DFT results

| crystal | space group | method | result |
|---|---|---|---|
| CsBa2Ti2F11 | I-4m2 | HSE06 | largest absolute integrated magnetization in any Ti atomic sphere 0.72 μ_B |
| I₆InU | R-3 | HSE06 | largest absolute integrated magnetization in any U atomic sphere 2.82 μ_B |
| LuO₄W | I4₁/a | HSE06 | largest absolute integrated magnetization in any W atomic sphere 0.38 μ_B |
| Mn₃O₂₄P₆Sb₂V | R3 | HSE06 | largest absolute integrated magnetization in any Mn atomic sphere 4.13 μ_B; largest absolute integrated magnetization in any V atomic sphere 0.80 μ_B |
| CaNi₂O₈P₂ | C2/c | HSE06 | largest absolute integrated magnetization in any Ni atomic sphere 1.73 μ_B |
| Sc2V4O9 | P2/c | HSE06 | largest absolute integrated magnetization in any V atomic sphere 1.52 μ_B |
| C₂CuO₆Pb | P-1 | HSE06 | largest absolute integrated magnetization in any Cu atomic sphere 0.78 μ_B |
| CaIrO₆Y₂ | P2₁/c | HSE06 | largest absolute integrated magnetization in any Ir atomic sphere 0.53 μ_B |
| Fe₂Li₂Mo₃O₁₂ | Pbcn | HSE06 | largest absolute integrated magnetization in any Fe atomic sphere 3.43 μ_B |
| CuF₆Mn | R-3 | HSE06 | largest absolute integrated magnetization in any Mn atomic sphere 2.54 μ_B; largest absolute integrated magnetization in any Cu atomic sphere 0.85 μ_B |
| TiTa3(PO4)6 | P1 | HSE06 | largest absolute integrated magnetization in any Ti atomic sphere 0.72 μ_B |
| CrCmO3 | Pnma | HSE06 | largest absolute local magnetic moment on Cm (within atomic spheres) 6.41 μ_B; largest absolute integrated magnetization in any Cr atomic sphere 2.42 μ_B |
| Mn2SnV3(PO4)6 | P1 | HSE06 | largest absolute integrated magnetization in any Mn atomic sphere 4.36 μ_B; largest absolute integrated magnetization in any V atomic sphere 1.51 μ_B |
| Cl₆CoCrTl | C2 | HSE06 | largest absolute integrated magnetization in any Cr atomic sphere 2.77 μ_B; largest absolute integrated magnetization in any Co atomic sphere 2.67 μ_B |
| C₉H₆Cu₃O₉ | P2₁/m | HSE06 | largest absolute integrated magnetization in any Cu atomic sphere 0.77 μ_B |
| I₅MnTl₂ | P1 | HSE06 | largest absolute integrated magnetization in any Mn atomic sphere 4.49 μ_B; largest absolute integrated magnetization in any I atomic sphere 0.10 μ_B |
| Ba5Sb2AsO | Cmc21 | HSE06 | largest absolute integrated magnetization in any As atomic sphere 0.26 μ_B; largest absolute integrated magnetization in any Sb atomic sphere 0.16 μ_B |
| CuAl(SO4)2Cl·14H2O | P-1 | HSE06 | largest absolute integrated magnetization in any Cu atomic sphere 0.81 μ_B |
| B₂MnO₆Sn | R-3 | HSE06 | largest absolute integrated magnetization in any Mn atomic sphere 4.34 μ_B |
| Ni₅Se₈Zn | F-43m | HSE06 | largest absolute integrated magnetization in any Ni atomic sphere 1.27 μ_B; largest absolute integrated magnetization in any Se atomic sphere 0.15 μ_B |
| K2CrBr4 | P4/mmm | HSE06 | largest absolute integrated magnetization in any Cr atomic sphere 3.52 μ_B |
| Ba₈Cu₁₂O₂₇Y₄ | C2/m | HSE06 | largest absolute integrated magnetization in any Cu atomic sphere 0.68 μ_B |
| Br₂IMnNa | P2₁/m | HSE06 | largest absolute integrated magnetization in any Mn atomic sphere 4.53 μ_B |
| AgF₆Zn₂ | C2/m | HSE06 | largest absolute integrated magnetization in any Ag atomic sphere 0.65 μ_B |
| O₃RhSr | Cmcm | HSE06 | largest absolute integrated magnetization in any Rh atomic sphere 0.53 μ_B; largest absolute integrated magnetization in any O atomic sphere 0.20 μ_B |
| Ir₂O₇Y₂ | Fd-3m | HSE06 | largest absolute integrated magnetization in any Ir atomic sphere 0.52 μ_B |
| Ir₃O₁₂Ra₄Y | R-3m | HSE06 | largest absolute integrated magnetization in any Ir atomic sphere 0.65 μ_B; largest absolute integrated magnetization in any O atomic sphere 0.13 μ_B |
| F₂NiPd | R-3m | HSE06 | largest absolute integrated magnetization in any Ni atomic sphere 1.73 μ_B; largest absolute integrated magnetization in any Pd atomic sphere 0.44 μ_B; largest absolute integrated magnetization in any F atomic sphere 0.11 μ_B |
| F₇Mn₆O₅ | P1 | HSE06 | largest absolute integrated magnetization in any Mn atomic sphere 3.78 μ_B; largest absolute integrated magnetization in any O atomic sphere 0.11 μ_B |
| TlFe(AsO4)2 | I-4m2 | HSE06 | largest absolute integrated magnetization in any Fe atomic sphere 4.19 μ_B |
| NiV9O15 | P-1 | HSE06 | largest absolute integrated magnetization in any Ni atomic sphere 1.66 μ_B; largest absolute integrated magnetization in any V atomic sphere 1.52 μ_B |
| Br₄RbTl₂ | P2/m | HSE06 | largest absolute integrated magnetization in any Tl atomic sphere 0.25 μ_B |